Computed values

monoclinic C7H5MgNO5 in P21/c, No. 14 by r²SCAN+rVV10 -> C11 127 GPa, C12 17.7 GPa, C13 36.5 GPa, C22 29.4 GPa, C23 21.3 GPa, C33 58.0 GPa
triclinic strontium hydrogen selenite (Sr(HSeO3)2) in P-1, No. 2 by r²SCAN+rVV10 -> C45 0.5 GPa, C46 2.0 GPa, C56 -1.1 GPa
hexagonal Li2Sb in P-62c, No. 190 by r²SCAN -> C11 81.7 GPa, C12 15.6 GPa, C13 4.8 GPa, C33 77.3 GPa, C44 15.0 GPa
monoclinic BiLaCa2O6 in P21/c, No. 14 by r²SCAN -> C11 194 GPa, C12 89.3 GPa, C13 69.5 GPa, C22 230 GPa, C23 67.4 GPa, C33 184 GPa
tetragonal GaAg7Sr2 in P-4m2, No. 115 by r²SCAN -> C11 63.5 GPa, C12 47.4 GPa, C13 58.6 GPa, C33 82.4 GPa, C66 12.9 GPa
RbBi2Br7 in P-1 by r²SCAN+rVV10 -> C45 -0.4 GPa, C46 -1.3 GPa, C56 2.1 GPa
orthorhombic RhMgPr in Pnma, No. 62 by r²SCAN -> C44 33.1 GPa, C55 26.5 GPa, C66 31.8 GPa
Sc2NSe in R-3m by r²SCAN -> C11 255 GPa, C12 74.0 GPa, C13 73.2 GPa, C33 259 GPa, C44 98.9 GPa, C14 8.9 GPa
monoclinic Mn2Nb6Ti in C2/m, No. 12 by r²SCAN -> C11 189 GPa, C12 88.2 GPa, C13 106 GPa, C22 178 GPa, C23 93.5 GPa, C33 211 GPa
monoclinic Zr6C2NS3 in C2/m, No. 12 by r²SCAN -> C11 282 GPa, C12 102 GPa, C13 110 GPa, C22 284 GPa, C23 111 GPa, C33 277 GPa
Sn2TeSe in Pmc21 by r²SCAN+rVV10 -> C11 69.5 GPa, C12 29.6 GPa, C13 8.6 GPa, C22 33.9 GPa, C23 13.5 GPa, C33 55.4 GPa
Ca6AsP2N in P21/c by r²SCAN -> C11 86.7 GPa, C12 40.3 GPa, C13 31.7 GPa, C22 103 GPa, C23 31.5 GPa, C33 78.4 GPa
monoclinic HfCoCa2O6 in P21/c, No. 14 by r²SCAN+U -> C11 294 GPa, C12 138 GPa, C13 115 GPa, C22 292 GPa, C23 115 GPa, C33 318 GPa
tetragonal AuPdRhNb in I-4m2, No. 119 by r²SCAN -> C11 278 GPa, C12 206 GPa, C13 187 GPa, C33 320 GPa, C44 112 GPa, C66 132 GPa
tetragonal GaPd4Sc3 in P4/mmm, No. 123 by r²SCAN -> C11 187 GPa, C12 82.6 GPa, C13 115 GPa, C33 150 GPa, C44 36.8 GPa, C66 21.2 GPa
monoclinic N4H16P2O7 in C2/c, No. 15 by r²SCAN+rVV10 -> C46 -2.1 GPa
monoclinic Nb5TiC5 in C2/m, No. 12 by r²SCAN -> C11 527 GPa, C12 120 GPa, C13 178 GPa, C22 562 GPa, C23 116 GPa, C33 505 GPa
Zr2Be17 in R-3m by r²SCAN -> C11 329 GPa, C12 42.3 GPa, C13 19.8 GPa, C33 352 GPa, C44 153 GPa, C14 -5.0 GPa
CeCr2B6 in Immm by r²SCAN -> C44 241 GPa, C55 242 GPa, C66 242 GPa
tetragonal MoNd2C2 in P42/mnm, No. 136 by r²SCAN -> C11 241 GPa, C12 78.9 GPa, C13 88.6 GPa, C33 182 GPa, C44 66.4 GPa, C66 79.8 GPa
C12H11BrO4 in P-1 by r²SCAN+rVV10 -> C45 0.3 GPa, C46 0.2 GPa, C56 -3.1 GPa
Sr2Pd2Zn15 in R-3m by r²SCAN -> C11 145 GPa, C12 53.1 GPa, C13 43.8 GPa, C33 133 GPa, C44 31.0 GPa, C14 -1.0 GPa
LaBi3 in I4/mmm by r²SCAN+rVV10 -> C11 79.8 GPa, C12 76.7 GPa, C13 35.4 GPa, C33 73.8 GPa, C44 9.9 GPa, C66 39.0 GPa
AuNbF10 in P-1 by r²SCAN+rVV10 -> C45 0.9 GPa, C46 1.2 GPa, C56 -2.3 GPa